DFT (r2SCAN) run on monoclinic Ti5TaNb2 [No. 8] finished: magnetic moment = 0.00 μB per formula unit